tetragonal lithium aluminum tin oxide (LiAlSn2O6) (P4/mmm, No. 123); PBE; unit cell volume: 128.5 Å³; number of formula units Z: 1; volume per atom: 12.85 Å³